| formula | space group | method | remark | result |
|---|---|---|---|---|
| BiNbO4 | Pnna | r2SCAN+D4 | - | unit-cell volume 332.2 Å³; number of atoms in the cell 24 |
| CaLuSeS | R3m | TM | doubtful: the cell isn't fully relaxed | unit-cell volume (hexagonal axes) 262.8 Å³; number of formula units Z 3 |
| marshite (CuI) | - | PBEsol, at 300 K with vibrations, on the crystal relaxed again in that | - | unit-cell volume (Z = 4) 212.6 Å³ |
| LiNbO2 | R3m | r2SCAN | - | unit-cell volume (hexagonal axes) 115.2 Å³; number of formula units Z 3; volume per atom 9.604 Å³ |